First-principles data

| Crystal | Space group | Functional | Result |
|---|---|---|---|
| tetragonal WO$_{2}$Br$_{2}$ | P4/mmm | mBEEF | cell volume 123.5 Å³; number of formula units Z 1 |
| WMoN2 | Pmm2 | MACE-MPA-0 (machine-learned potential) | cell volume 39.45 Å³; number of formula units Z 1 |
| YScMg6 | P4/mmm | DFT (r2SCAN) | cell volume 187.8 Å³; number of formula units Z 1 |
| rhombohedral RuNi$_{2}$Cu | R3m | MACE-MPA-0 (machine-learned potential) | cell volume (hexagonal axes) 145.1 Å³; number of atoms in the cell 12 |
| trigonal SrMgCo$_{2}$Si$_{2}$ | P$\bar{3}$m1 | DFT (PBEsol) | cell volume 100.9 Å³; number of formula units Z 1; volume per atom 16.82 Å³ |
| MgZrHg6 | P-6m2 | DFT (PBE) | cell volume 179.0 Å³; number of formula units Z 1 |
| tetragonal Sc$_{6}$NiSi$_{2}$ | I4/mcm | DFT (PBE) | cell volume (36 atoms) 721.4 Å³ |
| Rb2CaZn2S4 | C2/m | DFT (r2SCAN) | cell volume (Z = 2) 451.8 Å³ |
| B20 CoSi | P2$_{1}$3 | SevenNet-l3i5+D3(BJ) (machine-learned potential) | cell volume 84.04 Å³; number of formula units Z 4; volume per atom 10.50 Å³ |
| monoclinic Li$_{8}$Cu$_{8}$B$_{9}$C$_{30}$N$_{9}$I$_{16}$ | P2 | r²SCAN+rVV10 | cell volume 1378 Å³; number of atoms in the cell 80 |
| tetragonal SrYSi$_{4}$ | I$\bar{4}$m2 | PET-OMat-S (machine-learned potential) | cell volume (12 atoms) 252.8 Å³; volume per atom 21.07 Å³ |
| monoclinic SrCaNi | P2$_{1}$/m | r²SCAN+rVV10 | cell volume (6 atoms) 199.8 Å³; volume per atom 33.30 Å³ |
| tetragonal RbWAs$_{2}$F | P4/mmm | DFT (PBE) | cell volume 110.4 Å³; number of atoms in the cell 5; volume per atom 22.08 Å³ |
| tetragonal Ta$_{2}$Co$_{3}$Al$_{3}$ | P4mm | GAM | cell volume (8 atoms) 109.5 Å³; volume per atom 13.68 Å³ |
| orthorhombic Na$_{4}$TiO$_{4}$ | Cmcm | PBE0 | cell volume 504.0 Å³; number of atoms in the cell 36; volume per atom 14.00 Å³ |
| Ni2Sn3 | P63/mmc | PET-OMat-S (machine-learned potential) | cell volume 191.6 Å³; number of formula units Z 2; volume per atom 19.16 Å³ |
| tetragonal NbCdGa$_{2}$ | P4/mmm | MS-PBEl | cell volume (4 atoms) 67.70 Å³ |
| Y4AgIn | P4/mmm | DFT (LDA) | cell volume 154.8 Å³; number of atoms in the cell 6; volume per atom 25.81 Å³ |
| BeSnPAs | Cc | hybrid DFT (HSE06) | cell volume 333.7 Å³; number of formula units Z 4; volume per atom 20.86 Å³ |
| scheelite-type HoVO$_{4}$ | - | DFT (r2SCAN) | cell volume (24 atoms) 281.2 Å³ |
| K2ZnSn2Se6 | P4/ncc | r²SCANh | cell volume 1352 Å³; number of formula units Z 4 |
| cubic Lu$_{5}$Mn$_{6}$C$_{9}$ | I$\bar{4}$3m | DFT (r2SCAN) | cell volume (80 atoms) 996.8 Å³ |
| rhombohedral Sc$_{4}$AuCu$_{2}$Ga | R$\bar{3}$m | hybrid DFT (HSE06) | cell volume (hexagonal axes) 440.4 Å³; number of atoms in the cell 24 |
| NpRh3 | Pm-3m | DFT (PBE) | cell volume (Z = 1) 64.96 Å³ |